Simulation summary

HSE06 run on Na2CdSiSe3S (space group Cm) finished: unit cell volume = 375.4 Å³, number of formula units Z = 2
r²SCAN run on cubic MgLaCdIn (space group F-43m) finished: conventional cell volume = 418.0 Å³, number of atoms in the cell = 16, volume per atom = 26.12 Å³
r²SCAN run on monoclinic Sc2Fe2Si2C (space group C2/m) finished: conventional cell volume (Z = 2) = 190.0 Å³
PET-OMat-S (machine-learned potential) run on tetragonal Au3AsTe4 (space group I-42m) finished: unit cell volume = 506.1 Å³, number of formula units Z = 2
PBEsol run on hexagonal PuGe2 (space group P6/mmm) (remark: not the ground state) finished: unit-cell volume = 60.62 Å³, number of formula units Z = 1, volume per atom = 20.21 Å³
r2SCAN+rVV10 run on monoclinic PbZn(BO3)2 (space group P2/c) finished: volume of the unit cell (20 atoms) = 204.0 Å³, volume per atom = 10.20 Å³
r²SCAN run on tetragonal Ce2Ni3CuSi4 (space group P-4m2) finished: volume of the unit cell (10 atoms) = 154.3 Å³
r²SCAN run on tetragonal La2MnNi9 (space group P4/mmm) finished: unit cell volume (Z = 1) = 166.1 Å³
PET-OMat-S (machine-learned potential) run on tetragonal Fe6AlGaSi4 (space group I4/mmm) finished: volume of the conventional unit cell = 262.0 Å³, number of formula units Z = 2, volume per atom = 10.91 Å³
MACE-MPA-0 (machine-learned potential) run on trigonal RuCoPbO6 (space group P312) finished: unit cell volume = 115.0 Å³, number of atoms in the cell = 9
PET-OMat-S+D3(BJ) (machine-learned potential) run on rhombohedral Cd5Pb2S6Se (space group R3m) finished: unit cell volume (hexagonal axes) = 1182 Å³, number of formula units Z = 3, volume per atom = 28.14 Å³
MACE-MPA-0 (machine-learned potential) run on tetragonal Cu2In2SnSb (space group P-4m2) finished: unit cell volume (Z = 1) = 137.4 Å³